First-principles data

Q: What does r2SCAN+SOC give for hexagonal Mo₆BaKSe₆ in P-6?
A: The cell volume (14 atoms) is 320.7 Å³.

Task: estimate the DFT (PBEsol) result for trigonal Ga₂B₂As₃Sb in P3m1.
Answer: unit cell volume 151.9 Å³ and number of formula units Z 1

Q: What does PET-OMat-S (machine-learned potential) give for Ti3CoS6 in R-3?
A: The cell volume (hexagonal axes) is 500.8 Å³ and the number of formula units Z is 3.

Task: estimate the MEAM (force field) result for PtCu in C2/m.
Answer: volume of the unit cell 163.2 Å³, number of atoms in the cell 12 and volume per atom 13.60 Å³

Q: What does DFT (r2SCAN) give for rhombohedral titanium diboride (TiB₂) in R-3m?
A: The unit cell volume (hexagonal axes) is 168.4 Å³ and the number of atoms in the cell is 18.

Task: estimate the rev-vdW-DF2 result for trigonal Cd₃SiS₂F₆ in P-3m1.
Answer: unit cell volume (Z = 1) 202.8 Å³ and volume per atom 16.90 Å³

Task: estimate the DFT (r2SCAN) result for hexagonal Rh₃Fe in P6₃/mmc.
Answer: unit-cell volume 107.7 Å³, number of atoms in the cell 8 and volume per atom 13.46 Å³

Q: What does TPSS give for SnGe in P63mc?
A: The conventional cell volume is 114.3 Å³, the number of formula units Z is 2 and the volume per atom is 28.57 Å³.

Q: What does SevenNet-l3i5 (machine-learned potential) give for tetragonal Mg₂Na₂CS in P4mm?
A: The conventional cell volume (Z = 1) is 108.4 Å³.

Q: What does DFT (r2SCAN) give for trigonal CsTaP₂O₈ in P-3m1?
A: The cell volume V (Z = 1) is 207.5 Å³ and the volume per atom is 17.29 Å³.

Q: What does r2SCANh give for tetragonal YLiCl₄ in I4₁/a?
A: The cell volume (24 atoms) is 539.8 Å³.

Q: What does DFT (PBEsol) give for tetragonal Mo₃Ru₄ in I4/mmm?
A: The unit-cell volume (14 atoms) is 203.7 Å³ and the volume per atom is 14.55 Å³.

Q: What does DFT (r2SCAN) give for orthorhombic Ni₄TiH in Cmmm?
A: The unit-cell volume is 697.0 Å³, the number of formula units Z is 12 and the volume per atom is 9.680 Å³.

Q: What does r2SCAN+rVV10 give for monoclinic Sn₄SiS₆ in Cc?
A: The unit cell volume (44 atoms) is 1171 Å³ and the volume per atom is 26.62 Å³.

Task: estimate the r2SCAN+D3(BJ) result for triclinic iodine trichloride (ICl₃) in P-1.
Answer: unit cell volume (8 atoms) 241.7 Å³

Q: What does hybrid DFT (HSE06) give for monoclinic VZrTa₁₀ in C2/m?
A: The volume of the unit cell is 433.9 Å³, the number of formula units Z is 2 and the volume per atom is 18.08 Å³.

Task: estimate the DFT (PBEsol) result for Hf5Zn3 in P4/mmm.
Answer: volume of the conventional unit cell (Z = 1) 148.4 Å³

Q: What does r2SCAN+rVV10 give for orthorhombic CaI₂·H₂O in Imm2?
A: The cell volume (Z = 2) is 258.0 Å³.

Q: What does r2SCAN+U give for tetragonal VCrO₅ in P4/n?
A: The conventional cell volume is 170.5 Å³ and the number of formula units Z is 2.

Task: estimate the DFT (PBE) result for trigonal HfSiC₂ in P3m1.
Answer: unit cell volume (Z = 2) 106.9 Å³

Task: estimate the hybrid DFT (HSE06) result for beta-Mn2V2O7 in C2/m.
Answer: cell volume V 282.9 Å³ and number of formula units Z 2

Q: What does hybrid DFT (HSE06) give for orthorhombic CuCd₅ in Pmmm?
A: The unit cell volume is 120.5 Å³ and the number of formula units Z is 1.

Task: estimate the r2SCAN+rVV10 result for orthorhombic SnCdTl₂Se₄ in Cmcm.
Answer: volume of the unit cell 890.6 Å³ and number of atoms in the cell 32

Task: estimate the DFT (r2SCAN) result for Cd2TcO4 in Pbam.
Answer: unit cell volume 172.5 Å³, number of formula units Z 2 and volume per atom 12.32 Å³